Calculated properties

DFT (r2SCAN) predicts that AsBiTi2 (space group P6_3/mmc, #194) (remark: metallic, and in good metals electrons carry most of the heat) has a bulk over shear modulus of 1.70, a longitudinal sound speed of 4.86 km/s, a transverse sound speed of 2.79 km/s, a mean sound speed of 3.10 km/s, a Debye temperature of 341 K and a minimum lattice thermal conductivity of 0.79 W/(m K). r²SCAN+rVV10 predicts that RbPbPS4 (space group P212121) has a bulk over shear modulus of 3.14, a longitudinal sound speed of 2.66 km/s, a transverse sound speed of 1.26 km/s, a mean sound speed of 1.42 km/s, a Debye temperature of 141 K and a minimum lattice thermal conductivity of 0.32 W/(m K). DFT (r2SCAN) predicts that Ba8Pt3Si43 (space group R32) (remark: metallic, and in good metals electrons carry most of the heat) has a bulk over shear modulus of 1.45, a longitudinal sound speed of 6.17 km/s, a transverse sound speed of 3.69 km/s, a mean sound speed of 4.09 km/s, a Debye temperature of 443 K and a minimum lattice thermal conductivity of 1.0 W/(m K). DFT (r2SCAN) gives B3Ca4NaO9 (space group Ama2, #40) a bulk over shear modulus of 2.25, a longitudinal sound speed of 7.09 km/s, a transverse sound speed of 3.74 km/s, a mean sound speed of 4.19 km/s, a Debye temperature of 554 K and a minimum lattice thermal conductivity of 1.6 W/(m K). DFT (r2SCAN) predicts that Nb2Ni3Ru3 (space group Pmmm) (remark: metallic, and in good metals electrons carry most of the heat) has a bulk over shear modulus of 2.08, a longitudinal sound speed of 6.34 km/s, a transverse sound speed of 3.43 km/s, a mean sound speed of 3.83 km/s, a Debye temperature of 481 K and a minimum lattice thermal conductivity of 1.3 W/(m K). DFT (r2SCAN) gives MgS (magnesium sulfide) (space group R3m, #160) a bulk over shear modulus of 2.83, a longitudinal sound speed of 6.53 km/s, a transverse sound speed of 3.20 km/s, a mean sound speed of 3.60 km/s, a Debye temperature of 378 K and a minimum lattice thermal conductivity of 0.90 W/(m K). DFT (r2SCAN) gives LaAu5In (space group I-4m2) (remark: metallic, and in good metals electrons carry most of the heat) a bulk over shear modulus of 4.25, a longitudinal sound speed of 3.23 km/s, a transverse sound speed of 1.37 km/s, a mean sound speed of 1.55 km/s, a Debye temperature of 168 K and a minimum lattice thermal conductivity of 0.44 W/(m K). r²SCAN+rVV10 gives LuOBr (lutetium oxybromide) (space group P4/nmm, #129) a bulk over shear modulus of 1.46, a longitudinal sound speed of 3.27 km/s, a transverse sound speed of 1.96 km/s, a mean sound speed of 2.17 km/s, a Debye temperature of 240 K and a minimum lattice thermal conductivity of 0.55 W/(m K). r²SCAN+rVV10 gives AgSn5Te6 (space group C2/m, #12) (remark: metallic, and in good metals electrons carry most of the heat) a bulk over shear modulus of 2.40, a longitudinal sound speed of 3.38 km/s, a transverse sound speed of 1.75 km/s, a mean sound speed of 1.96 km/s, a Debye temperature of 187 K and a minimum lattice thermal conductivity of 0.39 W/(m K). DFT (r2SCAN) gives Lu2Si2O7 (space group P43212) a bulk over shear modulus of 2.08, a longitudinal sound speed of 6.46 km/s, a transverse sound speed of 3.50 km/s, a mean sound speed of 3.90 km/s, a Debye temperature of 512 K and a minimum lattice thermal conductivity of 1.5 W/(m K). DFT (r2SCAN) predicts that GaMg3Pd (space group Pmmn, #59) (remark: metallic, and in good metals electrons carry most of the heat) has a bulk over shear modulus of 2.27, a longitudinal sound speed of 4.88 km/s, a transverse sound speed of 2.57 km/s, a mean sound speed of 2.87 km/s, a Debye temperature of 322 K and a minimum lattice thermal conductivity of 0.79 W/(m K). DFT (r2SCAN) gives Ag4Au (space group C2/m, #12) (remark: metallic, and in good metals electrons carry most of the heat) a bulk over shear modulus of 3.69, a longitudinal sound speed of 3.56 km/s, a transverse sound speed of 1.59 km/s, a mean sound speed of 1.79 km/s, a Debye temperature of 206 K and a minimum lattice thermal conductivity of 0.56 W/(m K). DFT (r2SCAN) gives Au3BaGa (space group I4mm, #107) (remark: metallic, and in good metals electrons carry most of the heat) a bulk over shear modulus of 5.00, a longitudinal sound speed of 2.81 km/s, a transverse sound speed of 1.12 km/s, a mean sound speed of 1.27 km/s, a Debye temperature of 131 K and a minimum lattice thermal conductivity of 0.34 W/(m K). DFT (r2SCAN) gives BiSbSc2Zr2 (space group I4mm, #107) (remark: metallic, and in good metals electrons carry most of the heat) a bulk over shear modulus of 2.16, a longitudinal sound speed of 4.35 km/s, a transverse sound speed of 2.33 km/s, a mean sound speed of 2.60 km/s, a Debye temperature of 270 K and a minimum lattice thermal conductivity of 0.61 W/(m K). DFT (r2SCAN) gives Co2Si2Th (space group I4/mmm, #139) (remark: metallic, and in good metals electrons carry most of the heat) a bulk over shear modulus of 1.70, a longitudinal sound speed of 5.70 km/s, a transverse sound speed of 3.27 km/s, a mean sound speed of 3.63 km/s, a Debye temperature of 432 K and a minimum lattice thermal conductivity of 1.1 W/(m K). DFT (r2SCAN) gives BiCu2Pd8 (space group C2/m, #12) (remark: metallic, and in good metals electrons carry most of the heat) a bulk over shear modulus of 3.94, a longitudinal sound speed of 4.29 km/s, a transverse sound speed of 1.87 km/s, a mean sound speed of 2.11 km/s, a Debye temperature of 254 K and a minimum lattice thermal conductivity of 0.73 W/(m K). DFT (r2SCAN) gives Bi2Zr7 (space group P-62m, #189) (remark: metallic, and in good metals electrons carry most of the heat) a bulk over shear modulus of 2.51, a longitudinal sound speed of 4.21 km/s, a transverse sound speed of 2.15 km/s, a mean sound speed of 2.40 km/s, a Debye temperature of 249 K and a minimum lattice thermal conductivity of 0.57 W/(m K). DFT (r2SCAN) predicts that N3Sc2Y (space group P-3m1, #164) has a bulk over shear modulus of 1.32, a longitudinal sound speed of 8.93 km/s, a transverse sound speed of 5.48 km/s, a mean sound speed of 6.05 km/s, a Debye temperature of 777 K and a minimum lattice thermal conductivity of 2.1 W/(m K). DFT (r2SCAN) gives HfMnIn5 (space group P4/mmm) (remark: metallic, and in good metals electrons carry most of the heat) a bulk over shear modulus of 2.91, a longitudinal sound speed of 3.34 km/s, a transverse sound speed of 1.62 km/s, a mean sound speed of 1.82 km/s, a Debye temperature of 193 K and a minimum lattice thermal conductivity of 0.46 W/(m K). r²SCAN+rVV10 predicts that C20H25NO5 (space group P1, #1) has a bulk over shear modulus of 2.42, a longitudinal sound speed of 3.66 km/s, a transverse sound speed of 1.89 km/s, a mean sound speed of 2.12 km/s, a Debye temperature of 313 K and a minimum lattice thermal conductivity of 1.0 W/(m K). DFT (r2SCAN) gives Al2CoTa6 (space group P-62m, #189) (remark: metallic, and in good metals electrons carry most of the heat) a bulk over shear modulus of 2.02, a longitudinal sound speed of 5.03 km/s, a transverse sound speed of 2.75 km/s, a mean sound speed of 3.06 km/s, a Debye temperature of 357 K and a minimum lattice thermal conductivity of 0.90 W/(m K). DFT (r2SCAN) gives Mo2GaC (space group C2/m) (remark: metallic, and in good metals electrons carry most of the heat) a bulk over shear modulus of 2.05, a longitudinal sound speed of 6.23 km/s, a transverse sound speed of 3.39 km/s, a mean sound speed of 3.78 km/s, a Debye temperature of 475 K and a minimum lattice thermal conductivity of 1.3 W/(m K). DFT (r2SCAN) predicts that GaIr4Si3Y2 (space group P-4m2, #115) (remark: metallic, and in good metals electrons carry most of the heat) has a bulk over shear modulus of 3.22, a longitudinal sound speed of 4.94 km/s, a transverse sound speed of 2.31 km/s, a mean sound speed of 2.60 km/s, a Debye temperature of 303 K and a minimum lattice thermal conductivity of 0.81 W/(m K). DFT (r2SCAN) predicts that Ag2La3Mg (space group P4/mmm, #123) (remark: metallic, and in good metals electrons carry most of the heat) has a bulk over shear modulus of 2.57, a longitudinal sound speed of 3.34 km/s, a transverse sound speed of 1.69 km/s, a mean sound speed of 1.90 km/s, a Debye temperature of 184 K and a minimum lattice thermal conductivity of 0.40 W/(m K).